{"formula": "cubic spinel ZnAl2S4 (100) covered by rhombohedral AlF3 (01-12)", "xc": "r2SCAN+rVV10", "separation work [J m-2]": 1.28, "shortest nearest-neighbor distance across the interface [Å]": 1.77, "interfacial dipole [eV]": 1.33}
{"formula": "tetragonal NdOBr (001) covered by hexagonal Co (10-10)", "xc": "r2SCAN+rVV10", "remark": "this method failed a lab check: work of separation", "separation work [J m-2]": 0.500}
{"formula": "hexagonal Hf (0001) covered by hexagonal Hf3Al3C5 (0001)", "xc": "r2SCAN+rVV10", "separation work [J m-2]": 3.30, "shortest nearest-neighbor distance across the interface [Å]": 2.83, "work function difference (film minus the substrate) [eV]": -1.36}
{"formula": "Ag(001) on Ta-ended Ta2N(10−11) (ε-Fe2N structure)", "xc": "r2SCAN+rVV10", "ideal work of separation (W_sep) [J m-2]": 3.05, "interfacial work of adhesion (bounded above by 2γ of the metal) [J m-2]": 2.59, "wetting angle [°]": 0, "interfacial separation [Å]": 1.51}